Computed values

HgZn3TeSe3 in R3m by r²SCAN+rVV10 -> total spin moment 0.00 μB/formula unit